Computed values

According to DFT-r2SCAN, half-Heusler MnCuSb has a CIE 1976 lightness of 75, an a* coordinate in CIELAB color space of 1, a CIELAB b* (+ yellow, − blue) of -6 and a C* of 7.

At the HSEsol level, AgHg2Si2F13 (P-1, #2) shows a theoretical electronic band gap of 3.22 eV.